We ran hybrid DFT (HSE06) on Ga on Ge's site in alpha-GeSe (Pnma) (remark: further charges may be stable) and found that its E(1-/1+) - E_VBM is 0.46 eV and its E_CBM - E(1-/1+) is 0.90 eV.
We ran r2SCAN with HSE06 band edges on an oxygen-site vacancy in GaScBi2O6 (P21/c) (4e (0.15, 0.19, 0.45)) (remark: further charges may be stable) and found that its E(0/2+) - E_VBM is 2.55 eV, its E_CBM - E(0/2+) is 1.38 eV, its E(2-/0) - E_VBM is 2.64 eV and its E_CBM - E(2-/0) is 1.29 eV.
When hydrogen at an interstitial site in LaSi2P6 (Cmc21) is calculated with DD-RSH-CAM, the E(1-/1+) - E_VBM is 1.01 eV and the E_CBM - E(1-/1+) is 0.42 eV.
When a silicon-on-sulfur antisite defect in tetragonal silicon(IV) sulfide (I-42d) is calculated with hybrid DFT (HSE06) (remark: further charges may be stable), the E(1-/0) - E_VBM is 2.67 eV, the E_CBM - E(1-/0) is 1.53 eV, the E(2-/1-) - E_VBM is 4.07 eV and the E_CBM - E(2-/1-) is 0.14 eV.
We ran r2SCAN with HSE06 band edges on a fluorine-site vacancy in cubic barium difluoride (Fm-3m) and found that its E(0/1+) - E_VBM is 6.89 eV, its E_CBM - E(0/1+) is 1.88 eV, its E(1-/0) - E_VBM is 8.34 eV and its E_CBM - E(1-/0) is 0.42 eV.
When a substitutional aluminum impurity at the magnesium site in antifluorite dimagnesium silicide is calculated with r2SCAN with HSE06 band edges (remark: further charges may be stable), the E(0/1+) - E_VBM is 0.55 eV and the E_CBM - E(0/1+) is 0.01 eV.
When a molybdenum-site vacancy in MoCu2Se4 (P-42m) is calculated with r2SCAN+rVV10 with HSE06 band edges, the E(0/1+) - E_VBM is 0.31 eV, the E_CBM - E(0/1+) is 1.04 eV, the E(1-/0) - E_VBM is 0.94 eV and the E_CBM - E(1-/0) is 0.41 eV.
We ran DD-RSH-CAM on F on Se's site in Ga2GeSe (I-42d) (remark: further charges may be stable) and found that its E(1-/1+) - E_VBM is 0.59 eV and its E_CBM - E(1-/1+) is 0.74 eV.
When a substitutional zirconium impurity at the yttrium site in ScY3O6 (R-3) is calculated with DD-RSH-CAM, the E(0/1+) - E_VBM is 6.60 eV, the E_CBM - E(0/1+) is 0.94 eV, the E(1-/0) - E_VBM is 6.70 eV, the E_CBM - E(1-/0) is 0.84 eV, the E(2-/1-) - E_VBM is 6.96 eV and the E_CBM - E(2-/1-) is 0.59 eV.
We ran hybrid DFT (HSE06) on interstitial Zr in La2Zr2O7 (C2/m) and found that its E(0/1+) - E_VBM is 4.92 eV, its E_CBM - E(0/1+) is 0.72 eV, its E(1-/0) - E_VBM is 5.46 eV and its E_CBM - E(1-/0) is 0.18 eV.
We ran hybrid DFT (HSE06) on a tellurium-site vacancy in Al2Te5 (C2/m) (lattice site 4i, frac. coords [0.41, 0, 0.12]) and found that its E(2-/0) - E_VBM is 0.99 eV and its E_CBM - E(2-/0) is 0.44 eV.
We ran hybrid DFT (HSE06) on a substitutional aluminum impurity at the zinc site in InZnAsTe (R3m) and found that its E(0/1+) - E_VBM is 1.01 eV and its E_CBM - E(0/1+) is 0.00 eV.